## tetragonal MoB₂ (I4₁/amd)
vdW-DF3-opt2 results
theoretical band gap: 0.00 eV
experiment: MoB2 (hexagonal, P6/mmm): band gap = 0 eV (metallic, no gap)

## tetragonal Zr₄AuAg (P4/mmm)
DFT-PBEsol results
theoretical band gap: 0.00 eV

## Si5GeSn4 (R3m), at 4 GPa
optB86b-vdW results
theoretical band gap: 0.00 eV

## HfSnSe4 (C2/m)
rev-vdW-DF2 results
theoretical band gap: 0.00 eV

## monoclinic C₁₂H₁₀Co₂O₁₁S₂ (C2/c)
r²SCAN+rVV10 results
theoretical band gap: 1.55 eV

## BiTeBr (P63mc)
DFT-HSE06 results
theoretical band gap: 1.69 eV
experiment: BiTeBr (P3m1): band gap = 0.47 eV (295 K, indirect, absorption edge)

## tetragonal Zn₂PAt (I-42d)
TASK results
theoretical band gap: 2.72 eV

## Bi8S3 (R-3m)
r²SCAN+D4 results
theoretical band gap: 0.00 eV

## triclinic Ag₈Hg₇CrSb₈Se₁₆ (P1)
DFT-HSE06 results
theoretical band gap: 0.36 eV

## SmOF (R-3m)
DFT-r2SCAN results
remark: 4f levels left out
theoretical band gap: 5.14 eV

## monoclinic AsS (C2/c), at 4.5 GPa
r²SCAN0 results
theoretical band gap: 2.31 eV
experiment: AsS (α-realgar, P21/c) at ambient pressure: band gap = 2.4 eV

## orthorhombic SnO (Pmn2₁), -1% biaxial strain in the (100) plane
RS-DDH results
theoretical band gap: 2.07 eV
experiment: unstrained SnO (P4/nmm): band gap = 0.7 eV

## orthorhombic CoBO₃ (Ama2)
DFT-HSE06 results
theoretical band gap: 2.72 eV

## orthorhombic CuHgSCl (Pbam)
DFT-HSE06 results
theoretical band gap: 1.77 eV
experiment: CuHgSCl (orthorhombic): band gap = 1.52 eV (298 K)

## orthorhombic YCoNi₄ (Cmmm)
DFT-r2SCAN results
theoretical band gap: 0.00 eV

## monoclinic La₂AuGa (P2₁/m)
DFT-r2SCAN results
theoretical band gap: 0.00 eV